Simulation summary

Q: What does r2SCAN give for NaAuCl2 in I4/mcm?
A: The unit cell volume (16 atoms) is 397.3 Å³.

Q: What does MACE-MPA-0 (machine-learned potential) give for orthorhombic strontium tin oxide in Pnma?
A: The unit cell volume is 274.3 Å³, the number of formula units Z is 4 and the volume per atom is 13.72 Å³.

Q: What does r²SCAN+U give for TiVO₄ in C2/m?
A: The unit cell volume is 281.8 Å³ and the number of atoms in the cell is 24.

Task: estimate the r2SCAN result for Hf3W3Sb2 in R32.
Answer: unit cell volume (hexagonal axes, Z = 3) 445.6 Å³

Task: estimate the SevenNet-l3i5 (machine-learned potential) result for GaInBi₂ in R3m.
Answer: unit cell volume (hexagonal axes) 439.3 Å³, number of formula units Z 3 and volume per atom 36.61 Å³

Q: What does r2SCAN give for ScNb₂Ga₄ in I4/mmm?
A: The unit cell volume is 241.8 Å³ and the number of atoms in the cell is 14.

Q: What does r²SCAN+D3(BJ) give for Sn2HfS3Se3 in P3m1?
A: The unit cell volume (Z = 1) is 219.5 Å³ and the volume per atom is 24.39 Å³.

Q: What does r2SCAN give for Hf₂GeH in I4/mcm?
A: The unit cell volume (16 atoms) is 236.3 Å³ and the volume per atom is 14.77 Å³.

Q: What does r2SCAN give for VCuCd₂ in P4/mmm?
A: The unit cell volume (Z = 1) is 68.93 Å³.

Q: What does SevenNet-l3i5 (machine-learned potential) give for Cd₄MnPd₅ in P4/mmm (remark: not the ground state)?
A: The unit cell volume (10 atoms) is 171.8 Å³ and the volume per atom is 17.18 Å³.

Task: estimate the r2SCAN result for Ge7C3 in Cm.
Answer: unit cell volume (20 atoms) 319.4 Å³ and volume per atom 15.97 Å³

Task: estimate the MACE-MPA-0 (machine-learned potential) result for MgAl₂TiO₆ in P4/mmm.
Answer: unit cell volume 95.53 Å³ and number of atoms in the cell 10